Crystal; Space group; Method; Result
Zr2Ag; I4/mmm; PET-OMat-S (machine-learned potential); "unit-cell volume (Z = 2) 129.1 Å³; volume per atom 21.51 Å³"
ZrCe; R-3m; GGA-PBEsol; "unit-cell volume (hexagonal axes) 143.5 Å³; number of atoms in the cell 6; volume per atom 23.91 Å³"